- trigonal TiMoGeC3 (P3m1), +0.8% biaxial strain in the (0001) plane: PET-MAD-S 1.6 (machine-learned potential) lowest optical phonon at the zone centre (negative if imaginary) 52.23 cm⁻¹
- monoclinic Bi3AsSe3 (P21/m), electrons: HSE06+SOC Seebeck coefficient at 300 K (doping 1e+18 per cm³) -145 μV/K, Seebeck coefficient at 300 K (doping 1e+19 per cm³) -163 μV/K, Seebeck coefficient at 300 K (doping 1e+20 per cm³) -66 μV/K, Seebeck coefficient at 300 K (doping 1e+21 per cm³) -33 μV/K
- TlCaI3 (Cmcm): r2SCAN+SOC valence spin splitting 0.00 meV, valence spin splitting coefficient α 0.00 eV Å, conduction spin splitting 0.00 meV, conduction spin splitting coefficient α 0.00 eV Å
- tetragonal Ru2MnGa (P4/mmm): r2SCAN interband ε2 (0.5 eV) 53, interband ε2 (0.75 eV) 34, interband ε2 (1 eV) 31, interband ε2 (1.25 eV) 36, interband ε2 (1.5 eV) 29, interband ε2 (2 eV) 18
- cubic La5Ru3Ga2 (I213): r2SCAN superconducting gap 0.56 meV, gap spread 21 %, London penetration depth 130 nm, coherence length 50 nm, Sommerfeld coefficient with phonon enhancement 29 mJ/(K² mol of formula units), states of both spins at Fermi level 0.70 per eV per atom
- CuMg14ZnO16 (Pmmm): r2SCAN+U mean Bader charge (Cu) 1.15 e, mean Bader charge (Mg) 1.74 e, mean Bader charge (Zn) 1.30 e, mean Bader charge (O) -1.68 e
- trigonal BiGa2Al3As6 (P3m1): SOGGA energy of formation -0.17 eV/atom
- monoclinic C10H10ClNO3 (P21): r2SCAN+rVV10 field gradient Vzz (N) -9.90 ×10²¹ V/m², field gradient's asymmetry (N) 0.04, quadrupole coupling size (N) 4.89 MHz, highest NQR line (N) 3.71 MHz, field gradient Vzz (Cl) 35.1 ×10²¹ V/m², field gradient's asymmetry (Cl) 0.12
- trigonal NiAuIn2 (P-3m1): r2SCAN mean Bader basin volume (Ni) 14.5 Å³, mean Bader basin volume (Au) 24.8 Å³, mean Bader basin volume (In) 19.7 Å³
- ZrSiO4(100) (I41/amd) covered by Ti2AlN(10-10) (P63/mmc): r2SCAN+rVV10 with HSE06 band edges (remark: this method failed a lab check: a barrier's change between two metals on one substrate) electron barrier 0.83 eV, hole barrier 5.66 eV
- orthorhombic indium gallium zinc oxide (ZnInGaO4) (Cmcm), Mg at the In position (Mg_In), in the growth that favours it most: r2SCAN with HSE06 band edges (remark: further charges may be stable) formation energy with Fermi level at valence band top (charge +1) 1.49 eV, formation energy with Fermi level at valence band top (charge -1) 2.31 eV
- trigonal RbInAsH (P3m1): PBEsol lowest optical phonon at the zone centre (negative if imaginary) 68.47 cm⁻¹
- orthorhombic MgPdAu6 (Fmmm): r2SCAN unscreened plasma energy of free electrons 7.20 eV, least unscreened plasma energy over polarisations 6.71 eV, plasmonic quality −ε1/ε2 at 633 nm 0.92, sunlight absorbed by an opaque piece 27 %, daylight through a 10 nm film 41 %, width of hyperbolic range 0.00 eV
- LaAu2Zn (Cmcm): r2SCAN energy of formation -0.69 eV/atom
- tetragonal CuBeO2 (P42/mmc), temperature: 300, grain: 20: r2SCAN+U (remark: without scattering by spins) lattice thermal conductivity in its best direction at 300 K by the Boltzmann equation in r2SCAN+U 84.33 W/(m K), mean lattice thermal conductivity with one isotope of each element at 300 K by the Boltzmann equation in r2SCAN+U 74.64 W/(m K), lattice thermal conductivity along a at 300 K by the Boltzmann equation in r2SCAN+U 84.33 W/(m K), lattice thermal conductivity along b at 300 K by the Boltzmann equation in r2SCAN+U 84.33 W/(m K), lattice thermal conductivity along c at 300 K by the Boltzmann equation in r2SCAN+U 44.62 W/(m K)
- orthorhombic Na2VBr2Cl2 (Cmmm): r2SCAN+U+rVV10 energy above hull 13 meV/atom, density 3.16 g/cm³
- Cu(111)/Zr-terminated SrZrO3(101): r2SCAN+rVV10 with HSE06 band edges electron barrier 1.91 eV
- tetragonal RhIr4Ga5 (P4/mmm): r2SCAN volume 13.8 Å³/atom
- orthorhombic BiAsS3 (Pnma), (0 0 1) surface, 6.5 Å film: PBEsol surface energy 0.16 J/m2
- glassy Zr33.33O66.67 (at.%), P at the O position (P_O): HSE06 (remark: this method failed its lab check; a learned potential made the glass) standard deviation over sites of the transition level above valence band (+1/0) 0.36 eV, standard deviation over sites of the transition level above valence band (0/-1) 0.21 eV, standard deviation over sites of the transition level above valence band (+1/-1) 0.27 eV
- glassy Ge18Si20Sb6S56 (at.%): a learned potential density 2.446 g/cm³, number density 33.510 atoms/nm³, mean coordination 2.803
- hexagonal TiPd7 (P-6m2): r2SCAN density of states within about 0.2 eV of the Fermi level 0.967 states/eV per atom, shear modulus (Hill average) 53.04 GPa, Young's modulus (Hill average) 145.5 GPa, elastic constant C11 270.1 GPa, elastic constant C12 156.4 GPa, elastic constant C13 133.6 GPa
- orthorhombic Ga3AsSb2 (Imm2): LMBJ calculated smallest direct gap 0.749 eV
- cubic ordered Ga0.75Al0.25Sb (P-43m), electrons: r2SCAN+SOC (remark: The undoped crystal's own electrons and holes change the coefficient by 10 μV/K or more up to 10¹⁸ per cm³ at 600 K and up to 10¹⁹ at 900 K, and the second set's often at heavier doping and lower temperature too. Those values hang on the gap, and on giving electrons and holes the same relaxation time. r2SCAN usually makes a gap too narrow. HSE06 gives these bands a gap of 0.83 eV) highest power factor over relaxation time (with a coefficient of at least 100 microvolt per K, 300 K) 6.6 ×10¹⁰ W/(m K² s), highest power factor over relaxation time (with a coefficient of at least 100 microvolt per K, 600 K) 25 ×10¹⁰ W/(m K² s), highest power factor over relaxation time (with a coefficient of at least 100 microvolt per K, 900 K) 80 ×10¹⁰ W/(m K² s)